Within r2SCAN, Ni3InSnS2 (R-3m) is found to have a unit cell volume (hexagonal axes, 21 atoms) of 340.4 Å³.
LaCuTe (P4/nmm) was studied in HISS, where its conventional cell volume (Z = 2) equals 170.2 Å³.
Within r2SCAN+D4, Hg3SiSe2F6 (P-3m1) is found to have a volume of the unit cell of 216.0 Å³ and a number of formula units Z of 1.
Within PET-OMAD-S (machine-learned potential), CdAs2 (cadmium diarsenide) (I4122) is found to have a unit cell volume (12 atoms) of 297.3 Å³.
Within PET-OMat-S (machine-learned potential), CoAl (cobalt aluminide) (R-3m) is found to have a unit cell volume (hexagonal axes) of 74.18 Å³ and a number of formula units Z of 3.
Within r2SCAN, LaPd6Sn (P4/mmm) is found to have a unit cell volume of 276.6 Å³ and a number of formula units Z of 2.
CaSb2S3O (Cm) was studied in SevenNet-l3i5 (machine-learned potential), where its volume of the conventional unit cell (Z = 2) equals 354.0 Å³.
Sr3HfTi2O9 (P-3m1) was studied in PBEsol, where its cell volume equals 186.6 Å³ and its number of formula units Z equals 1.